Within r2SCAN+rVV10, CsZrPS5 [P-1, triclinic] is found to have a first-order pressure coefficient of the electronic gap of -156 meV/GPa, a calculated band-gap deformation potential dE_g/d ln V of 1.55 eV, a calculated volume deformation potential of the minimum direct band gap of 1.58 eV and a K of 9.9 GPa. Within r2SCAN+rVV10, C12H8CoN8 [P-1] is found to have a first-order pressure coefficient of the electronic gap of -34.1 meV/GPa, a calculated band-gap deformation potential dE_g/d ln V of 0.53 eV, a calculated volume deformation potential of the minimum direct band gap of 0.56 eV, a logarithmic volume derivative of the magnetic moment of -0.01 and a K of 15.5 GPa. Ba2ZnSc(BO3)3 [P-1, triclinic] was studied in r²SCAN, where its first-order pressure coefficient of the electronic gap equals 59.6 meV/GPa, its calculated band-gap deformation potential dE_g/d ln V equals -4.51 eV, its calculated volume deformation potential of the minimum direct band gap equals -4.32 eV and its K equals 75.7 GPa. SrBi(BF4)F6 [P2_1/c, monoclinic] was studied in r²SCAN, where its first-order pressure coefficient of the electronic gap equals 23.9 meV/GPa, its calculated band-gap deformation potential dE_g/d ln V equals -0.61 eV, its calculated volume deformation potential of the minimum direct band gap equals -0.65 eV and its K equals 25.5 GPa. Within r2SCAN+rVV10, SrP [P-62m] is found to have a first-order pressure coefficient of the electronic gap of 11.7 meV/GPa, a calculated band-gap deformation potential dE_g/d ln V of -0.58 eV and a K of 49.7 GPa. Within r²SCAN, BaLaMgNbO6 [F-43m, cubic] is found to have a first-order pressure coefficient of the electronic gap of 21.0 meV/GPa, a calculated band-gap deformation potential dE_g/d ln V of -3.26 eV, a calculated volume deformation potential of the minimum direct band gap of -3.28 eV and a K of 155 GPa. Within r²SCAN, NaCrSe2 [R-3m] is found to have a first-order pressure coefficient of the electronic gap of 23.8 meV/GPa, a calculated band-gap deformation potential dE_g/d ln V of -1.24 eV, a calculated volume deformation potential of the minimum direct band gap of -1.09 eV, a logarithmic volume derivative of the magnetic moment of 0.37 and a K of 52.2 GPa. Within r2SCAN+rVV10, KLaSiS4 [P2_1, monoclinic] is found to have a first-order pressure coefficient of the electronic gap of -133 meV/GPa, a calculated band-gap deformation potential dE_g/d ln V of 3.23 eV, a calculated volume deformation potential of the minimum direct band gap of 3.31 eV and a K of 24.3 GPa. C12H8MnN2Se3Sn [P-1] was studied in r2SCAN+rVV10, where its first-order pressure coefficient of the electronic gap equals -92.3 meV/GPa, its calculated band-gap deformation potential dE_g/d ln V equals 1.04 eV, its calculated volume deformation potential of the minimum direct band gap equals 0.96 eV, its logarithmic volume derivative of the magnetic moment equals 0.03 and its K equals 11.3 GPa. Within r²SCAN, La2CuP2O [C2/m, monoclinic] is found to have a first-order pressure coefficient of the electronic gap of -0.3 meV/GPa, a calculated band-gap deformation potential dE_g/d ln V of 0.03 eV, a calculated volume deformation potential of the minimum direct band gap of -0.17 eV and a K of 89.8 GPa. Ca11(CN2)2N6 [P42/mnm] was studied in r²SCAN, where its first-order pressure coefficient of the electronic gap equals 11.0 meV/GPa, its calculated band-gap deformation potential dE_g/d ln V equals -0.83 eV, its calculated volume deformation potential of the minimum direct band gap equals -0.83 eV and its K equals 75.5 GPa. Within r2SCAN+U, MnFe2F6 [P4_2/mnm, tetragonal] is found to have a first-order pressure coefficient of the electronic gap of 9.7 meV/GPa, a calculated band-gap deformation potential dE_g/d ln V of -1.00 eV, a calculated volume deformation potential of the minimum direct band gap of -1.53 eV, a logarithmic volume derivative of the magnetic moment of 0.06 and a K of 103 GPa. Within r²SCAN, LaBiO2S [P2_1/m, monoclinic] is found to have a first-order pressure coefficient of the electronic gap of -2.7 meV/GPa, a calculated band-gap deformation potential dE_g/d ln V of 0.20 eV, a calculated volume deformation potential of the minimum direct band gap of -0.53 eV and a K of 73.2 GPa. Bi2OS2 [P4/nmm] was studied in r2SCAN+rVV10, where its first-order pressure coefficient of the electronic gap equals -23.3 meV/GPa, its calculated band-gap deformation potential dE_g/d ln V equals 1.56 eV, its calculated volume deformation potential of the minimum direct band gap equals 1.54 eV and its K equals 67.2 GPa. Sr3B6O11F2 [P2_1, monoclinic] was studied in r²SCAN, where its first-order pressure coefficient of the electronic gap equals 78.9 meV/GPa, its calculated band-gap deformation potential dE_g/d ln V equals -6.92 eV, its calculated volume deformation potential of the minimum direct band gap equals -6.92 eV and its K equals 87.7 GPa. C10H13NaO9 [P-1] was studied in r2SCAN+rVV10, where its first-order pressure coefficient of the electronic gap equals 15.4 meV/GPa, its calculated band-gap deformation potential dE_g/d ln V equals -0.22 eV, its calculated volume deformation potential of the minimum direct band gap equals -0.23 eV and its K equals 14.3 GPa. Ba3CaRu2O9 [P-3m1, trigonal] was studied in r²SCAN, where its first-order pressure coefficient of the electronic gap equals -6.5 meV/GPa, its calculated band-gap deformation potential dE_g/d ln V equals 0.87 eV, its calculated volume deformation potential of the minimum direct band gap equals 0.68 eV, its logarithmic volume derivative of the magnetic moment equals 0.47 and its K equals 132 GPa. neodymium diselenide [P2_1/c, monoclinic] was studied in r2SCAN+rVV10 (remark: 4f levels left out), where its first-order pressure coefficient of the electronic gap equals -57.4 meV/GPa, its calculated band-gap deformation potential dE_g/d ln V equals 4.23 eV, its calculated volume deformation potential of the minimum direct band gap equals 3.13 eV and its K equals 73.8 GPa. Sm2TiO5 [Pnma, orthorhombic] was studied in r²SCAN (remark: 4f levels left out), where its first-order pressure coefficient of the electronic gap equals 11.1 meV/GPa, its calculated band-gap deformation potential dE_g/d ln V equals -1.57 eV, its calculated volume deformation potential of the minimum direct band gap equals -1.52 eV and its K equals 141 GPa. Within r2SCAN+U, MgFe2(PO4)2(OH)2·8H2O [P-1, triclinic] is found to have a first-order pressure coefficient of the electronic gap of 8.9 meV/GPa, a calculated band-gap deformation potential dE_g/d ln V of -0.47 eV, a calculated volume deformation potential of the minimum direct band gap of -0.47 eV, a logarithmic volume derivative of the magnetic moment of 0.04 and a K of 52.7 GPa.